Crystal  Symmetry  Functional  Result
Ag4CaMg  #12  r2SCAN  bare plasma frequency ω_pl 5.91 eV; RMS Fermi velocity 8.65 ×10⁵ m/s; resistivity–mean free path product (ρλ) 13.0 ×10⁻¹⁶ Ω m²; min. plasma freq. 5.55 eV; ω_p,max 6.25 eV; ρ_0λ along the best axis 11.9 ×10⁻¹⁶ Ω m²
YPdAl6  P4/mmm  r2SCAN  bare plasma frequency ω_pl 4.23 eV; RMS Fermi velocity 8.29 ×10⁵ m/s; resistivity–mean free path product (ρλ) 23.9 ×10⁻¹⁶ Ω m²; min. plasma freq. 4.12 eV; ω_p,max 4.29 eV; ρ_0λ along the best axis 23.6 ×10⁻¹⁶ Ω m²
Mg5Au4Ga  P4/mmm  r2SCAN  bare plasma frequency ω_pl 7.97 eV; RMS Fermi velocity 12.4 ×10⁵ m/s; resistivity–mean free path product (ρλ) 10.0 ×10⁻¹⁶ Ω m²; min. plasma freq. 7.41 eV; ω_p,max 8.24 eV; ρ_0λ along the best axis 9.51 ×10⁻¹⁶ Ω m²
AgZn2Te3  Cc  r²SCAN+rVV10  bare plasma frequency ω_pl 2.64 eV; RMS Fermi velocity 4.23 ×10⁵ m/s; resistivity–mean free path product (ρλ) 32.6 ×10⁻¹⁶ Ω m²; min. plasma freq. 2.48 eV; ω_p,max 2.92 eV; ρ_0λ along the best axis 25.7 ×10⁻¹⁶ Ω m²
AgHf4Ir  #123  r2SCAN  bare plasma frequency ω_pl 3.48 eV; RMS Fermi velocity 4.09 ×10⁵ m/s; resistivity–mean free path product (ρλ) 17.8 ×10⁻¹⁶ Ω m²; min. plasma freq. 2.16 eV; ω_p,max 3.98 eV; ρ_0λ along the best axis 13.6 ×10⁻¹⁶ Ω m²
SrGaF6  Fm-3m  r2SCAN  bare plasma frequency ω_pl 0.87 eV; RMS Fermi velocity 0.60 ×10⁵ m/s; resistivity–mean free path product (ρλ) 40.9 ×10⁻¹⁶ Ω m²; spin polarization of the current -100 %
CuMg3Pt3Zn2  #189  r2SCAN  bare plasma frequency ω_pl 5.70 eV; RMS Fermi velocity 8.26 ×10⁵ m/s; resistivity–mean free path product (ρλ) 13.5 ×10⁻¹⁶ Ω m²; min. plasma freq. 5.15 eV; ω_p,max 5.95 eV; ρ_0λ along the best axis 12.7 ×10⁻¹⁶ Ω m²
As2CaNi2Y  #164  r2SCAN  bare plasma frequency ω_pl 3.52 eV; RMS Fermi velocity 5.82 ×10⁵ m/s; resistivity–mean free path product (ρλ) 23.7 ×10⁻¹⁶ Ω m²; min. plasma freq. 0.53 eV; ω_p,max 4.30 eV; ρ_0λ along the best axis 16.0 ×10⁻¹⁶ Ω m²
AgBa6Pt3  #11  r2SCAN  bare plasma frequency ω_pl 1.62 eV; RMS Fermi velocity 2.41 ×10⁵ m/s; resistivity–mean free path product (ρλ) 48.8 ×10⁻¹⁶ Ω m²; min. plasma freq. 1.34 eV; ω_p,max 1.86 eV; ρ_0λ along the best axis 39.9 ×10⁻¹⁶ Ω m²
Rh3Y  #194  r2SCAN  bare plasma frequency ω_pl 3.78 eV; RMS Fermi velocity 3.49 ×10⁵ m/s; resistivity–mean free path product (ρλ) 13.0 ×10⁻¹⁶ Ω m²; min. plasma freq. 3.21 eV; ω_p,max 4.03 eV; ρ_0λ along the best axis 11.8 ×10⁻¹⁶ Ω m²
CP3Te4Y8  #166  r²SCAN+rVV10  bare plasma frequency ω_pl 3.22 eV; RMS Fermi velocity 5.34 ×10⁵ m/s; resistivity–mean free path product (ρλ) 26.5 ×10⁻¹⁶ Ω m²; min. plasma freq. 2.23 eV; ω_p,max 3.61 eV; ρ_0λ along the best axis 21.1 ×10⁻¹⁶ Ω m²